Computed values

Within DFT (r2SCAN), Sc4NbCo5 in P4/mmm, No. 123 is found to have a unit cell volume of 153.5 Å³, a number of atoms in the cell of 10 and a volume per atom of 15.35 Å³.
HgTiO3 in R-3c, No. 167 was studied in DFT (LDA), where its unit cell volume (hexagonal axes, Z = 6) equals 329.7 Å³.
Within r2SCAN+rVV10, Tl2HgSiSe4 in I-42m, No. 121 is found to have a unit cell volume of 428.3 Å³, a number of atoms in the cell of 16 and a volume per atom of 26.77 Å³.
ScHf2N2 in Immm was studied in DFT (r2SCAN), where its unit cell volume equals 140.3 Å³ and its number of atoms in the cell equals 10.
Within DFT (r2SCAN), Y2RuAuC in P4/mmm, No. 123 is found to have a unit cell volume of 95.50 Å³ and a number of formula units Z of 1.
Sr2HgO2I2 in C2/m, No. 12 was studied in r2SCAN+rVV10, where its unit cell volume (Z = 2) equals 361.1 Å³.
Within DFT (r2SCAN), LiTcO4 in C2/c, No. 15 is found to have a unit cell volume of 355.0 Å³ and a number of formula units Z of 4.
Within DFT (r2SCAN), LiZrPt2 in P63/mmc, No. 194 is found to have a unit cell volume of 133.0 Å³ and a number of atoms in the cell of 8.
Within DFT (r2SCAN), MgPbZnSe3 in P3m1 is found to have a unit cell volume (Z = 1) of 171.5 Å³.
Rb2SrCaP2 in P-4m2 was studied in SCAN, where its unit cell volume equals 210.0 Å³ and its number of formula units Z equals 1.
GaInNAs in Pmn21 was studied in PET-OMAD-S (machine-learned potential), where its unit cell volume equals 149.3 Å³, its number of atoms in the cell equals 8 and its volume per atom equals 18.66 Å³.
Within DFT (r2SCAN), NiB2 in P63/mmc, No. 194 is found to have a unit cell volume (Z = 2) of 47.77 Å³ and a volume per atom of 7.961 Å³.
Within DFT-PBEsol, MnInAl in P42/mmc, No. 131 (remark: not the ground state) is found to have a unit cell volume of 107.6 Å³, a number of formula units Z of 2 and a volume per atom of 17.94 Å³.
Cu2CdSnS2TeSe in P1 was studied in MACE-MPA-0 (machine-learned potential), where its unit cell volume (8 atoms) equals 198.3 Å³.
Within DFT (r2SCAN), Ti2VN3 in C2/m, No. 12 is found to have a unit cell volume (Z = 4) of 224.4 Å³.
Hg3As4O8 in P21/c, No. 14 was studied in r2SCAN+rVV10, where its unit cell volume equals 578.1 Å³ and its number of atoms in the cell equals 30.
C8H9NSe in P-1, No. 2 was studied in rVV10, where its unit cell volume (38 atoms) equals 391.4 Å³.
Within DFT-PBEsol, Y6AlGaC2 in Fm-3m, No. 225 is found to have a unit cell volume of 896.7 Å³ and a number of formula units Z of 4.
Within DFT-PBEsol, Mo2As2O in R-3m is found to have a unit cell volume (hexagonal axes) of 293.3 Å³ and a number of formula units Z of 3.
Within DFT (r2SCAN), MgZnO2 in I41/amd, No. 141 is found to have a unit cell volume (16 atoms) of 152.6 Å³.
Within DFT (LDA), Au in Fm-3m is found to have a unit cell volume of 67.47 Å³ and a number of atoms in the cell of 4.
Within DFT (r2SCAN), AuGaSi in C2/m, No. 12 is found to have a unit cell volume of 218.3 Å³ and a number of atoms in the cell of 12.
Ti3Al2 in R-3m, No. 166 was studied in WC, where its unit cell volume (hexagonal axes, Z = 3) equals 241.4 Å³.
GaLuO3 in P63/mmc was studied in DFT-PBE, where its unit cell volume equals 133.1 Å³ and its number of atoms in the cell equals 10.
Ba2Zr2N3F3 in P4mm, No. 99 was studied in DFT-PBE, where its unit cell volume (10 atoms) equals 175.7 Å³.
Within PET-OMAD-S (machine-learned potential), GaB2NAs2 in P3m1, No. 156 is found to have a unit cell volume (6 atoms) of 78.18 Å³.
C15H8Cl2Fe2O7 in P-1, No. 2 was studied in r2SCAN+rVV10, where its unit cell volume (Z = 2) equals 818.0 Å³.
Within DFT-PBE, InPd2BiSb2 in R3m, No. 160 is found to have a unit cell volume (hexagonal axes) of 441.0 Å³, a number of formula units Z of 3 and a volume per atom of 24.50 Å³.
Ca12Hf5GeO24 in P-1, No. 2 was studied in DFT (r2SCAN), where its unit cell volume (Z = 1) equals 541.0 Å³.
Within DFT (r2SCAN), Cs2LiInF6 in Fm-3m, No. 225 is found to have a unit cell volume of 656.0 Å³ and a number of atoms in the cell of 40.
AgCo2Te4 in Fd-3m, No. 227 was studied in DFT (r2SCAN), where its unit cell volume equals 1318 Å³, its number of atoms in the cell equals 56 and its volume per atom equals 23.53 Å³.
Within DFT-PBE, Cs2Ag2TiS4 in P42/mcm, No. 132 is found to have a unit cell volume (Z = 2) of 519.7 Å³ and a volume per atom of 28.87 Å³.